First-principles data

crystal & space group & system & method & surface energy γ [J/m2] \\
\hline
Cu3Au-type SnPt$_3$(110) surface & - & outermost layer a half-occupied layer of Pt, subsurface PtSn & r2SCAN & 1.6 \\
ZnNiTh$_2$Ge$_2$(001) surface & Pmm2 & - & r2SCAN & 1.3 \\
WCaBa$_2$O$_6$(100) surface & Fm-3m & - & r2SCAN & 1.1 \\
Cd$_3$MgGeS$_6$(100) surface & Cc & - & r2SCAN & 0.4 \\
Os$_2$RuZr$_3$B$_3$(201) surface & Pmma & - & r2SCAN & 3.0 \\
A15 OsMo$_3$(111) surface & - & - & r2SCAN+rVV10 & 3.6 \\
MnMoNb$_4$(210) surface & P4/mmm & without spin polarization & r2SCAN & 2.8 \\
AlCuSe$_2$(100) surface & P4$_2$/m & outermost layer a half-occupied layer of Cu, subsurface Se & r2SCAN+rVV10 & 0.3 \\
CaBa$_2$SbO$_5$F(211) surface & I4mm & - & r2SCAN & 1.0 \\
Sn$_5$Mn$_8$Ti$_7$(310) surface & I4/m & - & r2SCAN & 1.5 \\
SrPd5 & P6/mmm & (0001) surface & r2SCAN & 1.5 \\
NdNaF$_4$(10-12) surface & P3 & another termination & r2SCAN & 0.8 \\
PrIrAl$_6$ & No. 123 & (103) face & r2SCAN & 1.3 \\
Ca2OBr2 & P21/m & (10-2) surface & r2SCAN & 0.2 \\
Au$_4$Lu(110) surface & I4/m & 14.1-Å-thick slab & PBEsol & 1.4 \\
CdMgS$_2$(100) surface & Pna2$_1$ & 3.5-Å-thick slab & HSE06 & 0.4 \\
Ca6MnO8 & Fm-3m & (210) surface & r2SCAN & 1.2 \\
half-Heusler NiMgSb(331) surface & - & without spin polarization & r2SCAN & 1.1 \\
CaAs$_2$P(10-1) surface & P-1 & - & r2SCAN+rVV10 & 0.8 \\
Zr$_4$N$_3$(201) surface & C2/m & - & r2SCAN & 1.9 \\
willemite-type Zn$_2$GeO$_4$(11-20) surface & - & - & r2SCAN & 1.0 \\
AlB2-type CrB$_2$(10-12) surface & - & - & r2SCAN & 2.6 \\
CuPtTa(001) surface & Pnma & - & r2SCAN & 2.4 \\
PtTe$_2$(0001) surface & P-3m1 & outermost layer Te, subsurface Pt & r2SCAN+rVV10 & 0.3 \\